Calculations on Yb on Al's site in amorphous Al2O3 (mean over sites) with HSE06 (remark: this method failed its lab check; a learned potential made the glass) yield a (1+/0) donor level above the valence band of 0.59 eV, a (1+/0) donor level below the conduction band of 4.87 eV, a (0/1−) acceptor level above the valence band of 4.77 eV and a (0/1−) acceptor level below the conduction band of 0.69 eV.
With r2SCAN, we obtain for ZrAuAl (F-43m, cubic) a G of 60.1 GPa, an elastic modulus of 156 GPa, a Poisson ratio (ν) of 0.30, a crystallographic density Dx of 8.40 g/cm3, a bulk modulus −V(∂P/∂V) of 128 GPa and an elastic anisotropy (universal index) of 0.13.
Calculations on interstitial Pb in PbAs2O6 (P-31m) with HSE06 (remark: further charges may be stable) yield a (2+/1+) double donor level above the valence band of 3.01 eV, a (2+/1+) double donor level below the conduction band of 0.85 eV, a (1+/0) donor level above the valence band of 3.30 eV and a (1+/0) donor level below the conduction band of 0.56 eV.
With r2SCAN, we obtain for Cs₃NaZn₂H₈ (P-3m1, trigonal) a number of 5p electrons per cesium atom in filled states of 6.0, an occupied Cs 5p band centre relative to the VBM of -7.43 eV, a number of 3d electrons per zinc atom in filled states of 10, an occupied Zn 3d band centre relative to the VBM of -4.84 eV, a number of 1s electrons per hydrogen atom in filled states of 1.6 and an occupied H 1s band centre relative to the VBM of -1.23 eV.
With r2SCAN, we obtain for Sr₄CdZn (P4/mmm, tetragonal) a first-neighbor distance r(Sr–Zn) of 3.39 angstrom and a first-neighbor distance r(Sr–Cd) of 3.47 angstrom.
With r2SCAN, we obtain for La₂ScInO₆ (P2₁/c, monoclinic) an elastic modulus c11 of 269 GPa, an elastic modulus c12 of 126 GPa, an elastic modulus c13 of 116 GPa, an elastic modulus c22 of 251 GPa, an elastic modulus c23 of 112 GPa and an elastic modulus c33 of 243 GPa.
Calculations on Mn₃FePd₄ (P2/m, monoclinic) (-1% equibiaxial strain in (001)) with vdW-DF2 yield a density of states within about 0.2 eV of the Fermi energy of 0.721 states/eV per atom, an electron spin polarization in an energy window around EF of -53.94 % and a largest on-site spin moment of 3.710 μ_B.
Calculations on CsBiHg₂Br₈ (P-1, triclinic) with r2SCAN+rVV10 yield an occupied Hg 5d band centre relative to the VBM of -5.78 eV, a number of 4p electrons per bromine atom in filled states of 5.5 and an occupied Br 4p band centre relative to the VBM of -1.57 eV.
Calculations on BaTaO₂N (barium tantalum oxynitride) (P4mm, tetragonal) with r2SCAN shifted to the HSE06 gap yield a n(0) of 2.27, an electronic dielectric constant of 5.17, an index of refraction at 589 nm of 2.35, a static electronic birefringence of 0.243, a birefringence (λ = 589 nm) of 0.274 and a constringence of 23.
With r2SCAN, we obtain for Cr₁₂Rh₁₇ (I-43m, cubic) a formation energy from the elements of 0.0 eV/atom.
Calculations on a neutral Ge vacancy in Gd2GeO5 (P21/c) (Ge-rich) with r2SCAN yield a defect formation enthalpy ΔHf of 8.0 eV.
Calculations on Ca₃PtSn₃Ge₂ (P-62m, hexagonal) with r2SCAN yield a bare Drude plasma energy of 4.14 eV, an unscreened plasma energy (minimum over polarisation directions) of 3.24 eV, a ħω of the lowest plasmon of 13.24 eV, a plasmonic figure of merit −ε′/ε″ at 633 nm of 0.00, a solar absorptance at zero transmittance of 43 % and a visible light transmittance of a 10 nm film of 22 %.